formula & space group & system & functional & work function [eV] \\
\hline
orthorhombic intermetallic ScZr$_{4}$In & Cmmm, #65 & (010) facet, 14.1 Å film & r²SCAN+SOC & 3.91 \\
tetragonal intermetallic MnFe$_{7}$ & I4/mmm, #139 & (211) facet & DFT-r2SCAN & 3.94 \\
orthorhombic Pu & Fddd, #70 & (001) facet, 10.5 Å film & PBEsol+SOC & 3.72 \\
trigonal Ge1 Hg1 Te1 & P3m1, #156 & (10-10) facet, terminated by Hg over Ge & r²SCAN+rVV10 & 4.26 \\
tetragonal intermetallic HfZrMnRh & P4mm, #99 & (101) facet, terminated by Zr over Rh & DFT-r2SCAN & 3.50 \\
cubic intermetallic RhIn$_{2}$ & Fm-3m, #225 & (311) facet, 11.4 Å film & DFT (LDA) & 4.41 \\
monoclinic Ca$_{6}$Ga$_{2}$O (calcium gallium oxide) & P2$_{1}$/c, #14 & (001) facet, terminated by half a layer of O over 2 Ca & DFT-r2SCAN & 2.73 \\
tetragonal Ti$_{5}$AlSb$_{2}$ (titanium aluminum antimonide) & I4/mcm, #140 & (110) facet & DFT-r2SCAN & 4.13 \\
monoclinic Ni$_{7}$Si$_{3}$ (nickel silicide) & C2/m, #12 & (100) facet, 17.9 Å film & DFT-r2SCAN & 4.79 \\
orthorhombic Ti$_{2}$Ge$_{3}$ (titanium germanide) & Cmce, #64 & (021) facet & DFT-r2SCAN & 4.09 \\
Sb2TeSe5 & Cmcm & (010) surface, ending in 2 Se over 2 Se and 2 Sb & r²SCAN+rVV10 & 5.23 \\
tetragonal intermetallic PrCuAl$_{3}$ & I4mm, #107 & (001) facet, terminated by Cu over 2 Al & DFT-r2SCAN & 4.44 \\
tetragonal intermetallic RhSn$_{2}$ & I4/mcm, #140 & (110) facet, terminated by Sn over 2 Rh & DFT-r2SCAN & 4.48 \\
monoclinic intermetallic Sc$_{4}$RhSn$_{4}$ & C2/m, #12 & (11-5) facet & DFT-r2SCAN & 4.16 \\
rhombohedral Ge1 P3 S4 Y8 & R-3m, #166 & (01-12) facet, terminated by Y$_{4}$GePS$_{2}$ over Y$_{4}$P$_{2}$S$_{2}$ & DFT-r2SCAN & 3.03 \\
tetragonal YPt$_{3}$B (yttrium platinum boride) & P4mm, #99 & (100) facet, terminated by Pt$_{2}$B over YPt & DFT-r2SCAN & 5.18 \\
tetragonal intermetallic BaRh$_{2}$Zn$_{2}$ & I4/mmm, #139 & (100) facet, 6.7 Å film & DFT-PBEsol & 3.71 \\
orthorhombic intermetallic Hf$_{4}$Zr$_{3}$Ti & Pmn2$_{1}$, #31 & (010) facet, 12.6 Å film & MVS & 3.13 \\
L12 YPd$_{3}$ & Pm-3m, #221 & (111) facet & DFT-r2SCAN & 4.00 \\
monoclinic intermetallic Pd$_{8}$ZnIn$_{2}$ & C2/m, #12 & (110) facet, 7.8 Å film & DFT-HSE06 & 4.43 \\
Ta5Re2Os8Al5 & I4/mmm & (100) surface & DFT-r2SCAN & 4.80 \\
tetragonal intermetallic LaPd$_{2}$Al$_{2}$ & P4/nmm, #129 & (001) facet, terminated by La over Al & DFT-r2SCAN & 2.18 \\
cubic NiCoCr$_{4}$S$_{8}$ (nickel cobalt chromium sulfide) & F-43m, #216 & (110) facet, terminated by 2 S over 2 Cr & DFT-r2SCAN & 5.74 \\
tetragonal intermetallic Pu$_{2}$Rh$_{2}$In & P4/mbm, #127 & (100) facet, 3.7 Å film & PBEsol+SOC & 3.22 \\